r²SCAN+rVV10, with independent particles gives FeTa3S6 (P6_322, no. 182) a film's extinction coefficient k at 365 nm of 1.51 and a film's refractive index n at 365 nm of 3.21.